DFT results

Ba4O12Ru3Yb (space group Cm), at 300 kelvin | r²SCAN | frequency below which phonons contribute 50% of κL 52 1/cm | frequency below which phonons contribute 90% of κL 175 1/cm
Bi2MnSr (space group I4/mmm) | r2SCAN+rVV10 (remark: metallic, and in good metals electrons carry most of the heat) | ratio of bulk to shear moduli (K/G) 1.42 | longitudinal acoustic velocity 3.11 km/s | transverse sound velocity 1.87 km/s | mean sound velocity vm 2.07 km/s | θD 199 K | theoretical minimum κL 0.40 W m⁻¹ K⁻¹
Al2CMn2Y (space group P4/mmm) | r²SCAN | electronic density of states at the Fermi level N(EF) 0.36 per eV per atom
K3OI(100)/KF(100) | r2SCAN+rVV10 with HSE06 band edges | valence band offset (film relative to the substrate) 5.13 eV | conduction band offset (film relative to the substrate) -0.914 eV
NiInO3 (space group R3c) | r2SCAN+U (remark: has imaginary modes; may be too low, without LO-TO splitting) | phonon cutoff frequency 600 1/cm
TbMoO4Cl (space group C2/m), holes | HSE | maximum S²σ/τ at 300 K 26 ×10¹⁰ W/(m K² s) | maximum S²σ/τ at 600 K 36 ×10¹⁰ W/(m K² s) | maximum S²σ/τ at 900 K 41 ×10¹⁰ W/(m K² s)
Ag2Cs2Te4Zr (space group C222) | r2SCAN+rVV10 | mean Bader charge on cesium atoms 0.78 e | mean Bader charge on silver atoms 0.04 e | mean Bader charge on zirconium atoms 1.68 e | mean Bader charge on tellurium atoms -0.83 e
Cu3Ga2Ti3 (space group Pmmm) | r²SCAN | absorption cross section per unit volume of a small sphere in water from 400 to 700 nm 17 μm²/μm³ | absorption cross section per unit volume of a small sphere in water from 700 to 1350 nm 5.9 μm²/μm³